According to rev-vdW-DF2, HgTe (mercuric telluride) (Pnma) has a unit cell volume of 266.7 Å³ and a number of atoms in the cell of 8.